Simulation summary

trigonal iron thiogallate by LDA (VWN) (remark: other calculations of this phase find no net moment) -> magnetic moment 3.65 μB/formula unit
Na2CdSnS4 (space group I-42m) by r2SCAN meta-GGA -> net moment 0.00 μB/formula unit
orthorhombic BiSbSe3 (space group Pnma) by r2SCAN+rVV10 -> magnetic moment 0.00 μB/formula unit
magnesium hexafluorogermanate (MgGeF6) (space group Fm-3m, no. 225) by r2SCAN meta-GGA -> total magnetic moment per formula unit 0.00 μB
BaMn2O6Sr (space group P-6m2, no. 187) by LDA+U (remark: not the ground state) -> total spin moment 6.0 μB/formula unit
FeIr8 (space group I4/mmm, no. 139) by r2SCAN meta-GGA -> total magnetic moment 1.8 μB/formula unit
dirubidium manganese tetrachloride (Rb2MnCl4) (space group I4/mmm, no. 139) by HISS -> magnetic moment 0.00 μB per formula unit
Mo2V2STe7 (space group P3m1) by TASK (remark: another spin order may be lower) -> magnetic moment 2.11 μB per formula unit
Al5CuFe2 (space group Pnnm, no. 58) by r2SCAN meta-GGA -> net moment 2.0 μB per formula unit
CoLi4O6Te (space group C2, no. 5) by r2SCAN+U (remark: the magnetic order is undecided) -> total spin moment per formula unit 3.0 μB
Pt3PbH (space group Pm-3m) by r2SCAN+rVV10 -> net moment 0.00 μB/formula unit
FeIrO6Pd (space group P-31c, no. 163) by r2SCAN+U -> total magnetic moment 3.00 μB per formula unit
HRe3Se4 (space group Cmcm, no. 63) by r2SCAN+rVV10 -> magnetic moment 0.00 μB per formula unit
BInLi2Te4 (space group I-4, no. 82) by r2SCAN meta-GGA -> total magnetic moment 0.00 μB/formula unit
molybdic oxide (MoO3) (space group P6_3cm, no. 185) by r2SCAN+U -> total magnetic moment 0.00 μB per formula unit
Np2F9 (space group P422) by r2SCAN meta-GGA -> net moment 5.00 μB/formula unit
cubic tripotassium antimonide (space group Fm-3m, no. 225) by r2SCAN+rVV10 -> magnetic moment 0.00 μB per formula unit
CoFe (space group Cmme) by DFT (PBEsol) (remark: another spin order may be lower) -> net moment 4.30 μB per formula unit
Ge2NiPt2V (space group P-4m2, no. 115) by vdW-DF-C09 (remark: another spin order may be lower) -> net magnetic moment 1.63 μB/formula unit
Mn2ReTi5 (space group I4/mmm, no. 139) by r2SCAN meta-GGA -> magnetic moment 0.87 μB per formula unit
LuPt6Y (space group Fm-3m, no. 225) by r2SCAN meta-GGA -> net moment 0.00 μB per formula unit
VOBr2 (space group Immm) by LDA+U (remark: other calculations of this phase find no net moment) -> magnetic moment 1.0 μB per formula unit
CuNbMo2Se6 (space group Pm) by r2SCAN+rVV10 -> total spin moment per formula unit 0.00 μB
ClGe2H6I (space group Cm, no. 8) by rev-vdW-DF2 -> total magnetic moment 0.00 μB/formula unit